Computed values

We ran r²SCAN on Ti2NbAl (Cmcm) and found that its atomic volume is 16.8 A^3/atom.